According to DFT-PBEsol, In2GaAlP4 (space group Cm) has a cell volume V of 363.3 Å³ and a number of atoms in the cell of 16.
According to PET-MAD-S 1.6 (machine-learned potential), BaAlSiH (space group P3m1, trigonal) has a unit-cell volume of 84.60 Å³, a number of formula units Z of 1 and a volume per atom of 21.15 Å³.
At the r2SCAN+rVV10 level, wurtz-kesterite Li₂ZnSnS₄ shows a cell volume V (Z = 2) of 337.4 Å³.
According to DFT (LDA), GaAlAs₂ (space group P3m1, trigonal) has a unit cell volume of 267.1 Å³ and a number of formula units Z of 3.
At the DFT (r2SCAN) level, NaIrTe₂ (space group P3̄m1, trigonal) shows a cell volume V (Z = 1) of 100.7 Å³ and a volume per atom of 25.19 Å³.
At the DFT (r2SCAN) level, Li₂O (space group I4₁/amd, tetragonal) shows a unit cell volume (Z = 4) of 128.0 Å³.
According to r2SCAN+rVV10, CaYbSi (space group F-43m) has a unit cell volume of 348.5 Å³ and a number of atoms in the cell of 12.
According to SevenNet-l3i5 (machine-learned potential), ordered InP₀.₅Sb₀.₅ (space group R3̄m, rhombohedral) has a unit cell volume (hexagonal axes) of 300.6 Å³ and a number of atoms in the cell of 12.